DFT results

Ca₂ZrSnO₆ (R3), for T = 300 K
functional: r2SCAN
phonon thermal conductivity in the a direction inside one 100 nm grain: 5.0 W/m-K
κ_L along b in a single 100 nm grain: 5.0 W/m-K
c-axis κ_ph within one 100 nm crystallite: 4.6 W/m-K

Ba₃BiN (P6₃/mmc), for T = 300 K
functional: r2SCAN+rVV10
phonon thermal conductivity in the a direction inside one 100 nm grain: 0.71 W/m-K
κ_L along b in a single 100 nm grain: 0.71 W/m-K
c-axis κ_ph within one 100 nm crystallite: 2.5 W/m-K

MgNiO₂ (I4₁/amd), for T = 300 K
functional: r2SCAN+U
phonon thermal conductivity in the a direction inside one 100 nm grain: 13 W/m-K
κ_L along b in a single 100 nm grain: 13 W/m-K
c-axis κ_ph within one 100 nm crystallite: 12 W/m-K

Ba₂HfTe₂S₂ (I4/mmm), for T = 300 K
functional: r2SCAN+rVV10
phonon thermal conductivity in the a direction inside one 100 nm grain: 2.8 W/m-K
κ_L along b in a single 100 nm grain: 2.8 W/m-K
c-axis κ_ph within one 100 nm crystallite: 0.89 W/m-K

RuAsO₄ (I4₁md), for T = 300 K
functional: r2SCAN
phonon thermal conductivity in the a direction inside one 100 nm grain: 7.5 W/m-K
κ_L along b in a single 100 nm grain: 7.5 W/m-K
c-axis κ_ph within one 100 nm crystallite: 11 W/m-K

Ca4GeSi (R-3m), at 300 K
functional: r2SCAN
phonon thermal conductivity in the a direction inside one 100 nm grain: 3.7 W/m-K
κ_L along b in a single 100 nm grain: 3.7 W/m-K
c-axis κ_ph within one 100 nm crystallite: 3.8 W/m-K

YSeF (P21/m), at 300 K
functional: r2SCAN
phonon thermal conductivity in the a direction inside one 100 nm grain: 1.5 W/m-K
κ_L along b in a single 100 nm grain: 3.0 W/m-K
c-axis κ_ph within one 100 nm crystallite: 1.6 W/m-K

MgHgSn₂P₄ (I-4), for T = 600 K
functional: r2SCAN+rVV10
phonon thermal conductivity in the a direction inside one 100 nm grain: 1.2 W/m-K
κ_L along b in a single 100 nm grain: 1.2 W/m-K
c-axis κ_ph within one 100 nm crystallite: 0.89 W/m-K

YCu₃(OH)₆Cl₃ (P-3m1), for T = 300 K
functional: r2SCAN
phonon thermal conductivity in the a direction inside one 100 nm grain: 2.1 W/m-K
κ_L along b in a single 100 nm grain: 2.1 W/m-K

ZnGaAlSe₄ (I-4), for T = 600 K
functional: r2SCAN
phonon thermal conductivity in the a direction inside one 100 nm grain: 2.9 W/m-K
κ_L along b in a single 100 nm grain: 2.9 W/m-K
c-axis κ_ph within one 100 nm crystallite: 2.3 W/m-K

NiMnO2(OH) (Cmc21), at 300 K
functional: r2SCAN+U
phonon thermal conductivity in the a direction inside one 100 nm grain: 25 W/m-K
κ_L along b in a single 100 nm grain: 5.0 W/m-K
c-axis κ_ph within one 100 nm crystallite: 8.3 W/m-K

Ca₃GeO (Pnma), for T = 300 K
functional: r2SCAN
phonon thermal conductivity in the a direction inside one 100 nm grain: 2.7 W/m-K
κ_L along b in a single 100 nm grain: 2.4 W/m-K
c-axis κ_ph within one 100 nm crystallite: 2.7 W/m-K